Formula	Space group	Theory	Field gradient Vzz (Se) [×10²¹ V/m²]	Field gradient's asymmetry (Se)
Pd5Se	#12	r2SCAN	-4.79	0.17
Sn3Sb2Se	P21/c	r²SCAN+rVV10	-2.27	0.42